orthorhombic BaRu2Ge2 in Fddd, no. 70 | SG4 | DOS within ~0.2 eV of EF: 0.299 states/eV per atom
(001) tetragonal CdZnSn2As4 surface in I-4, no. 82, half a layer of As termination above CdSn, from the bulk band edges | r2SCAN+rVV10 | E_vac − E_VBM: 5.07 eV
Cs3Pa4O12 in Im-3m | r²SCAN | calculated energy band gap: 0.00 eV
orthorhombic Al5AsP4 in Cmc2_1, no. 36 | HSEsol | total magnetic moment per atom: 0.00 μB/atom
tetragonal Cu2InGaS4 in I-4, no. 82, Mg on the Ga site | r2SCAN with HSE06 band edges | (0/-1) thermodynamic transition level above the valence band edge: 0.08 eV | (0/-1) thermodynamic transition level below the conduction band edge: 1.59 eV
tetragonal Pt2RhAl in P4/mmm, no. 123 | HISS | wavenumber of the lowest-lying optical phonon at the Brillouin zone centre (negative if imaginary): 102.3 1/cm
monoclinic Mn3Cr3O8 in C2/m, no. 12 | r2SCAN+U | phonon free energy at 50 K: 71 meV/atom | phonon free energy at 100 K: 70 meV/atom | phonon free energy at 200 K: 64 meV/atom | phonon free energy at 298 K: 50 meV/atom | phonon free energy at 600 K: -25 meV/atom | phonon free energy at 1000 K: -181 meV/atom
hexagonal LaRhAs in P-6m2, no. 187 | r²SCAN | width of the energy range where the principal components of Re ε differ in sign: 0.18 eV | mean ε2 over 800–2500 nm (interband only, no Drude term): 19
FeCo2Pd in P3m1 | PBEsol | DOS within ~0.2 eV of EF: 0.980 states/eV per atom | average band velocity magnitude at EF: 2.927 10⁵ m/s | spin polarisation of the electronic states near the Fermi level: -66.14 % | highest spin moment of any atom: 2.657 μ_B | magnetocrystalline anisotropy energy (positive for an easy axis): 0.060 meV/atom | uniaxial magnetocrystalline anisotropy constant Ku (positive for easy axis): 0.811 MJ/m³
monoclinic Cu2Al2Te3Se in C2, no. 5, T = 300 K | r2SCAN+rVV10 | κph: 8.4 W m⁻¹ K⁻¹ | isotopically pure κph: 8.6 W m⁻¹ K⁻¹ | phonon thermal conductivity for a grain size of 100 nm: 3.6 W m⁻¹ K⁻¹ | lattice thermal diffusivity: 5.5 mm²/s | heat capacity at constant volume (Cv): 1.52 MJ/(m³ K) | heat-capacity-weighted mean anharmonic linewidth relative to frequency (%): 1.5
orthorhombic Ca3GaN3 in Cmce, no. 64 | r²SCAN | number of 4s electrons per gallium atom in filled states: 0.8 | occupied Ga 4s band center relative to the valence band maximum: -7.34 eV | number of 4p electrons per gallium atom in filled states: 1.3 | occupied Ga 4p band center relative to the valence band maximum: -3.71 eV | number of 2p electrons per nitrogen atom in filled states: 4.7 | occupied N 2p band center relative to the valence band maximum: -1.35 eV
monoclinic MgTi2O4 in P2_1, no. 4 | r2SCAN+U shifted to the HSE06 gap | RI at 589 nm (along b): 1.94 | refractive index for 589 nm light polarised at an angle of 31° to the a-axis: 2.28 | principal refractive index at 589 nm (axis inclined 31° to c): 2.40
orthorhombic Au2O3 (gold(III) oxide) in Fdd2, no. 43, Nd on the Au site | r2SCAN with HSE06 band edges | ZPL energy for electron capture by the +1 charge state: 2.24 eV | lattice reorganization energy λ (e⁻ capture, initial q = +1): 0.21 eV | average phonon energy for electron capture in charge state +1: 37 meV | lower bound on the Huang–Rhys factor S for electron capture in charge state +1: 5.7 | classical electron capture barrier for charge state +1: 4.85 eV | luminescence peak if a centre of charge +1 captures an electron radiatively: 2.03 eV
(100) Cr3Si-type V3Pt surface, half a layer of V termination above V2Pt | r²SCAN | WF: 4.37 eV
monoclinic MnH2Cl6 in C2/c, no. 15 | r2SCAN+U+rVV10 | total magnetic moment per atom: 0.33 μB/atom
rhombohedral GaF3(10-14) with a cubic CoAl(110) overlayer | r2SCAN+rVV10 | shortest film–substrate distance: 1.81 Å | interface dipole (ID): -2.64 eV
ZrPt5 in Cmmm | r²SCAN | elastic stiffness C44: 90.3 GPa | elastic stiffness C55: 117 GPa | elastic stiffness C66: 110 GPa
K2GeF6 in P-3m1, (0001) surface, ending in K over 3 F, from the bulk band edges | r²SCAN | E_vac − E_VBM: 8.36 eV
trigonal Tl3BaMn2F9 in P-3m1, no. 164 | r2SCAN+U | number of 6s electrons per thallium atom in filled states: 1.9 | occupied Tl 6s band center relative to the valence band maximum: -3.68 eV | number of 6p electrons per thallium atom in filled states: 0.5 | occupied Tl 6p band center relative to the valence band maximum: -4.13 eV | number of 5p electrons per barium atom in filled states: 5.9 | occupied Ba 5p band center relative to the valence band maximum: -11.06 eV
tetragonal La4AsTe3 in I4/mmm, no. 139 | PBEsol+D3(BJ) | DOS within ~0.4 eV of EF: 0.584 states/eV per atom
monoclinic Na2ScMoO4 in P2/m, no. 10 | r²SCAN | Néel temperature TN: 147 K | mean-field estimate of the ordering temperature: 570 K | Curie-Weiss temperature θCW: -514 K | energy width of the spin-wave spectrum: 112 meV | largest spin-wave velocity: 54 km s⁻¹
chalcopyrite InAlAs2 in I-42d, electrons | HSE06+SOC | thermopower at room temperature for a doping level of 1e+18 cm⁻³: -196 μV K⁻¹ | thermopower at room temperature for a doping level of 1e+19 cm⁻³: -63 μV K⁻¹ | thermopower at room temperature for a doping level of 1e+20 cm⁻³: -49 μV K⁻¹
triclinic AuVSe3 in P-1, no. 2 | r2SCAN+rVV10 | ρ_calc: 6.47 g/cm³ | energy above the convex hull of competing phases: 96 meV/atom | energy of cohesion: 3.82 eV per atom | DOS at the Fermi level: 0.20 per eV per atom
monoclinic BaRh2BiSb in P2_1/m, no. 11 | r²SCAN | number of 6p electrons per bismuth atom in filled states: 3.4 | Bi 6p-band center vs. EF (occupied states): -3.16 eV | number of 5s electrons per antimony atom in filled states: 1.6 | Sb 5s-band center vs. EF (occupied states): -9.90 eV | number of 5p electrons per antimony atom in filled states: 3.6 | Sb 5p-band center vs. EF (occupied states): -3.51 eV
β-gallium oxide in C2/m, no. 12, migration of the Mn interstitial, q=+3, unpaired electrons: 4 | HSE06 | energy barrier for migration along [0 1 0]: 0.59 eV
orthorhombic TcPt3O6 in Cmmm, no. 65, under biaxial strain of +3% in the (010) plane | PBEsol+DMFT | maximum dynamically screened moment of a d shell in the paramagnetic state: 0.021 μ_B | maximum instantaneous local moment of a d shell: 1.121 μ_B | mass enhancement factor: 1.016
orthorhombic AgInS2 (silver indium sulfide) in Pna2_1, no. 33, In self-interstitial, in the growth environment that most promotes this defect | r2SCAN with HSE06 band edges (remark: further charges may be stable) | ΔEf(q = +1) with the Fermi energy at the VBM: 1.24 eV | ΔEf(q = 0) with the Fermi energy at the VBM: 2.82 eV
monoclinic Cu2ZrTe2S in C2/m, no. 12 | r²SCAN | Pugh's ratio B/G: 1.92 | P-wave velocity VP: 3.43 km s⁻¹ | speed of sound (transverse waves): 1.90 km s⁻¹ | vm: 2.12 km s⁻¹ | Debye temperature θD: 218 K | κL,min: 0.48 W m⁻¹ K⁻¹
triclinic Cd(CH4N2S)2(SCN)2 (bis(thiourea) cadmium thiocyanate) in P-1, no. 2 | HSE06 | calculated energy band gap: 4.64 eV
CaAuIn2 in Cmcm | r²SCAN | per-axis rms displacement of Ca atoms from equilibrium at 298 K: 0.112 Å | per-axis rms displacement of Au atoms from equilibrium at 298 K: 0.104 Å | per-axis rms displacement of In atoms from equilibrium at 298 K: 0.101 Å
orthorhombic CsK2InP2 in Ibam, no. 72 | r2SCAN+rVV10 | effective hole mass parallel to a: 1.8 m_e | c-axis hole mass mh,c: 2.5 m_e | mh* along b: 4.1 m_e
ordered zinc blende SiGe, migration of the B interstitial, q=+1 | RPA+ on HSE06's orbitals (remark: In earlier runs, with structures that HSE06 relaxed itself, its barrier was 0.72 eV, so r2SCAN's may not suit this or the later methods) | Em (3D): 0.60 eV